Calculated properties

r2SCAN predicts that WIr₂ (Pnma, no. 62) has a Fermi-level density of states of 0.25 per eV per atom. r2SCAN+rVV10 gives SnSbS₂Br (P2₁/m, no. 11) a DOS effective mass m_d* of the conduction band of 0.37 m_0, a N_c at 300 K of 5.7e+18 cm⁻³, an energy separation to the next conduction band of 0.93 eV, a hole eff. mass of 1.6 m_0, a density of states effective mass of holes of 3.0 m_0 and a N_V (300 K) of 1.3e+20 cm⁻³. r2SCAN with HSE06 band edges gives NbGa3 on Cd2SeTe(001) (remark: this method failed its lab check) an n-type SBH of 0.05 eV and a p-type SBH of 1.04 eV. PBEsol predicts that In₇NAs₆ (R3m, no. 160) has a C44 of 22.67 GPa, a Hill-averaged Poisson ratio of 0.322, an empirically predicted hardness H_V of 3.603 GPa, a longitudinal sound velocity v_l (polycrystalline) of 3.988 km s⁻¹, a transverse wave speed c_T in a polycrystalline solid of 2.042 km s⁻¹ and a Debye temperature from elastic constants of 229.1 K. r2SCAN gives CoNiPd₃ (P2₁/m, no. 11) a calculated energy gap of 0.00 eV. r2SCAN gives MnRhPd₁₄ (Amm2, no. 38) a V_zz at the Mn nucleus of 0.89 ×10²¹ V/m², an asymmetry parameter η of the Mn EFG tensor of 0.03, a Mn NQCC (absolute value) of 7.13 MHz, a Mn NQR frequency ν_NQR (highest line) of 2.14 MHz, a V_zz at the Rh nucleus of -4.54 ×10²¹ V/m² and an asymmetry parameter η of the Rh EFG tensor of 0.65. r2SCAN+rVV10 predicts that C₃H₁₀ClN₃S (P-1, no. 2) has an effective electron mass at 5° to the [11−1] direction of 2.9 m_0, an effective electron mass at 15° to the [111] direction of 3.1 m_0 and an effective electron mass at 15° to the [1−10] direction of 8.2 m_0. r2SCAN predicts that Sc₄SnCBi (Cmcm, no. 63) has an ε_1 at 633 nm of 9.4 and a dielectric loss factor ε″ at 633 nm wavelength of 17. PET-OMat-S (machine-learned potential) gives YCuRh₂C (P4/mmm, no. 123) an enthalpy of formation of -0.25 eV/atom. r2SCAN+rVV10 gives Sc₂O₃(100) (Ia-3) on a PbS(100) (Fm-3m) substrate a work of separation of 0.806 J/m2, a minimum distance across the interface d_min of 2.24 angstrom and an interfacial dipole of -0.0785 eV. r2SCAN gives FeNi (I41/amd) a bulk resistivity times mean free path along the axis where the product is largest of 8.49 ×10⁻¹⁶ Ω m² and a current spin polarisation P of 73 %. HSE06 + spin-orbit coupling predicts that n-type carriers in CsCl-type RhGa has a (PF/τ)_max (300 K) of 0.67 ×10¹⁰ W/(m K² s), a (PF/τ)_max (600 K) of 2.5 ×10¹⁰ W/(m K² s) and a (PF/τ)_max (900 K) of 5.6 ×10¹⁰ W/(m K² s).